DFT results

[r2SCAN] tetragonal ErBi2O4Br (P4/mmm), at 300 kelvin: third-order force as a percentage of the second-order force for classical thermal displacements = 15, percentage contribution of four-phonon processes to the scattering of heat-carrying phonons = 11, percentage contribution of tunneling to thermal conductivity = 3